{"compound": "BaAg₂Pb₂", "space_group": "No. 139", "method": "rev-vdW-DF2", "remark": "without LO-TO splitting", "highest zone-center phonon [cm⁻¹]": 119}
{"compound": "LaSH", "space_group": "P63/mmc", "method": "PET-OMat-S (machine-learned potential)", "remark": "without LO-TO splitting", "highest zone-center phonon [cm⁻¹]": 1039}
{"compound": "MoO(OH)", "space_group": "No. 160", "method": "r²SCAN+U", "remark": "without LO-TO splitting", "highest zone-center phonon [cm⁻¹]": 2148}
{"compound": "MgMnRhPt", "space_group": "F-43m", "method": "HSE06", "remark": "without LO-TO splitting", "highest zone-center phonon [cm⁻¹]": 302}
{"compound": "Ti₃S₃Se₂Te", "space_group": "No. 146", "system": "pressurized to 0.5 GPa", "method": "rVV10", "remark": "without LO-TO splitting", "highest zone-center phonon [cm⁻¹]": 341}
{"compound": "BaCu₂GeS₄", "space_group": "No. 152", "method": "r2SCAN", "remark": "without LO-TO splitting", "highest zone-center phonon [cm⁻¹]": 389}
{"compound": "CaAg₂In", "space_group": "No. 225", "system": "pressurized to 3 GPa", "method": "PBEsol", "remark": "without LO-TO splitting", "highest zone-center phonon [cm⁻¹]": 217}
{"compound": "MgCrRh₂", "space_group": "No. 123", "method": "HSE06", "remark": "without LO-TO splitting", "highest zone-center phonon [cm⁻¹]": 321}